First-principles data

| compound | symmetry | method | remark | relative total energy (R-3m phase taken as zero) [meV atom⁻¹] |
|---|---|---|---|---|
| Mn-Co compound MnCo3 | No. 194 | SevenNet-0 (machine-learned potential) | doubtful: it relaxed to a cell whose proportions differ from the given one's by over 8% | -11.30 |